First-principles data

## CaPtSn (space group P4/nmm)
HISS results
unit cell volume (Z = 2): 147.1 Å³

## BiO3Tl3 (space group P2_13, No. 198)
r²SCAN results
unit cell volume: 682.6 Å³
number of atoms in the cell: 28

## C5NbZr5 (space group C2/m, No. 12)
HSE03 results
unit cell volume (22 atoms): 300.2 Å³
volume per atom: 13.64 Å³

## Mg4SSe3 (space group Amm2, No. 38)
SevenNet-l3i5 (machine-learned potential) results
unit cell volume: 415.7 Å³
number of atoms in the cell: 16

## Al2S3 (space group Cmc21)
optB88-vdW results
unit cell volume: 396.4 Å³
number of formula units Z: 4

## yttrium(III) telluride (space group R-3c, No. 167)
r²SCAN results
unit cell volume (hexagonal axes, 30 atoms): 1077 Å³
volume per atom: 35.89 Å³

## PbFBr (space group P4/nmm)
rev-vdW-DF2 results
unit cell volume: 133.7 Å³
number of formula units Z: 2

## CrRh3 (space group P6_3/mmc, No. 194)
SevenNet-0 (machine-learned potential) results
unit cell volume: 109.6 Å³
number of atoms in the cell: 8
volume per atom: 13.70 Å³

## CdCoC2S6 (space group R-3)
GGA-PBE results
unit cell volume (hexagonal axes, 30 atoms): 520.7 Å³

## AlRh2Ta (space group P4/mmm, No. 123)
PET-OMAD-S (machine-learned potential) results
unit cell volume: 57.08 Å³
number of formula units Z: 1
volume per atom: 14.27 Å³

## AgAuS4SnSr (space group C2, No. 5)
r2SCAN0 results
unit cell volume (Z = 2): 399.1 Å³
volume per atom: 24.95 Å³

## CuRh8 (space group I4/mmm, No. 139)
GFN1-xTB (tight binding) results
unit cell volume (18 atoms): 256.6 Å³
volume per atom: 14.26 Å³

## AuF2Li (space group R-3m, No. 166)
HSE results
unit cell volume (hexagonal axes, Z = 3): 147.7 Å³

## LaNaO6Zr2 (space group I-42m, No. 121)
MACE-MPA-0 (machine-learned potential) results
unit cell volume: 279.0 Å³
number of atoms in the cell: 20
volume per atom: 13.95 Å³

## B2CoN2NiY2 (space group P-4m2, No. 115)
r²SCAN results
unit cell volume: 89.92 Å³
number of formula units Z: 1
volume per atom: 11.24 Å³

## BiSb3Se4Te2 (space group Pm, No. 6)
r2SCAN+D3(BJ) results
unit cell volume: 294.4 Å³
number of formula units Z: 1

## B2Ga2In3P7 (space group R3m, No. 160)
PET-OMAD-S (machine-learned potential) results
unit cell volume (hexagonal axes): 826.2 Å³
number of atoms in the cell: 42

## Nb3Sc2Si4 (space group Pnma, No. 62)
r²SCAN results
unit cell volume (36 atoms): 605.2 Å³

## tungsten (space group Im-3m, No. 229)
GGA-PBE results
unit cell volume (2 atoms): 32.28 Å³

## AgAl2LiSe4 (space group I-4, No. 82)
HSE results
unit cell volume: 384.0 Å³
number of atoms in the cell: 16

## SrCF (space group C2/m)
DFT-LDA results
unit cell volume (12 atoms): 199.8 Å³

## AlGaSe3 (space group R3c, No. 161)
GGA-PBEsol results
unit cell volume (hexagonal axes): 624.6 Å³
number of atoms in the cell: 30

## sodium bismuth sulfide (space group R-3m, No. 166)
r²SCAN results
unit cell volume (hexagonal axes, 12 atoms): 286.7 Å³

## MnPRh (space group P4/nmm, No. 129)
r2SCAN+rVV10 results
unit cell volume: 83.04 Å³
number of atoms in the cell: 6

## Mg3InN (space group Pm-3m)
PET-OMAD-S (machine-learned potential) results
unit cell volume: 83.12 Å³
number of formula units Z: 1

## Ca2LaO6Ta (space group C2/m, No. 12)
HSE results
unit cell volume (20 atoms): 285.7 Å³

## CrNi3S4 (space group P-43m, No. 215)
GGA-PBEsol results
unit cell volume (Z = 1): 134.7 Å³

## Be2CdTe6Zn3 (space group P3m1, No. 156)
HSE results
unit cell volume: 332.5 Å³
number of formula units Z: 1

## manganese(III) oxide (space group Pa-3, No. 205)
r2SCAN+U results
unit cell volume: 847.2 Å³
number of atoms in the cell: 80

## tetragonal Ruddlesden-Popper Hf2O7Sr3 (space group I4/mmm, No. 139)
r2SCANh results
unit cell volume: 351.1 Å³
number of atoms in the cell: 24

## BaAt2 (space group P-3m1)
HSE06+D3 results
unit cell volume (3 atoms): 168.4 Å³

## Cs3Ag3AsP (space group R3m)
GGA-PBEsol results
unit cell volume (hexagonal axes, 24 atoms): 745.4 Å³